Computed values

Task: estimate the r2SCAN meta-GGA result for La2Ni4ZnP3 [No. 115].
Answer: CIE L* 71, a* value 0.00, CIELAB yellow-blue coordinate b* -1 and chroma C* 1

Task: estimate the HSE06 hybrid DFT result for KBiZr2O6 [P4mm] (on the lattice of KBiTi2O6) (remark: doubtful: it relaxed to a cell whose proportions differ from the given one's by over 8%).
Answer: computed minimum direct energy gap 4.904 eV

Task: estimate the r2SCAN meta-GGA result for WRh3 [No. 194].
Answer: interband contribution to ε_2 at 0.5 eV 47, interband contribution to ε_2 at 0.75 eV 40, interband contribution to ε_2 at 1 eV 38, interband contribution to ε_2 at 1.25 eV 31, interband contribution to ε_2 at 1.5 eV 38 and interband contribution to ε_2 at 2 eV 48

Task: estimate the r2SCAN meta-GGA result for U3Ga5 [No. 63].
Answer: largest sphere-integrated spin magnetisation 2.47 μ_B and energy of the most stable non-altermagnetic spin configuration with respect to the most stable altermagnetic one -51 meV per magnetic atom